## InBP2 [R3m, No. 160]
PET-OMAD-S (machine-learned potential) results
remark: without LO-TO splitting
highest zone-center phonon: 700 cm-1